Within r²SCAN+U, AgCuO2 (P63/mmc, No. 194) is found to have a Bader partial charge averaged over Ag sites of 0.56 e, a Bader partial charge averaged over Cu sites of 1.41 e and a Bader partial charge averaged over O sites of -0.99 e.